Computed values

According to r²SCAN, Sc2Ti2GeSi [P4mm] has a Neel temperature of 93 K, a mean field temperature of 225 K, a Curie Weiss temperature of 205 K and a magnon bandwidth of 618 meV.
At the r²SCAN level, Sr2La6Cu7FeO20 [Pm] shows a Neel temperature of 404 K, a mean field temperature of 609 K, a Curie Weiss temperature of -324 K, a fastest magnon speed of 88 km/s and a slowest magnon speed of 50 km/s.
According to r2SCAN+U, KFeCl2F [P4/mmm] has a Neel temperature of 142 K, a mean field temperature of 200 K, a Curie Weiss temperature of -223 K, a magnon bandwidth of 26 meV, a fastest magnon speed of 11 km/s and a slowest magnon speed of 9.0 km/s.
At the r²SCAN level, CaMnCoC2 (calcium manganese cobalt carbide) [I-4m2] shows a Neel temperature of 310 K, a mean field temperature of 683 K, a Curie Weiss temperature of 378 K and a magnon bandwidth of 593 meV.
At the r2SCAN+U level, KCu(CO3)F [Pmc21] shows a Neel temperature of 39 K, a mean field temperature of 166 K, a Curie Weiss temperature of -169 K, a magnon bandwidth of 86 meV, a fastest magnon speed of 51 km/s and a slowest magnon speed of 2.6 km/s.
At the r²SCAN level, AlV2O4 (aluminum vanadium oxide) [I41/amd] shows a Neel temperature of 625 K, a mean field temperature of 989 K, a Curie Weiss temperature of -618 K, a magnon bandwidth of 279 meV, a fastest magnon speed of 60 km/s and a slowest magnon speed of 43 km/s.
According to r²SCAN, TiNiGa intermetallic [P-62m] has a Neel temperature of 18 K, a mean field temperature of 70 K and a Curie Weiss temperature of 61 K.
According to r²SCAN, Sr5AgO6 (strontium silver oxide) [C2/m] has a Neel temperature of 1.9 K, a mean field temperature of 3.0 K, a Curie Weiss temperature of -0.78 K, a magnon bandwidth of 1.8 meV, a fastest magnon speed of 1.1 km/s and a slowest magnon speed of 0.16 km/s.